Calculated properties

r2SCAN run on Ti2V2Al [I4/mmm] finished: volume of the conventional unit cell = 154.0 Å³, number of formula units Z = 2, volume per atom = 15.40 Å³